DFT results

DFT (PBEsol) run on SrCaCo4GaB3 (C2, monoclinic) finished: unit-cell volume = 269.9 Å³, number of formula units Z = 2, volume per atom = 13.50 Å³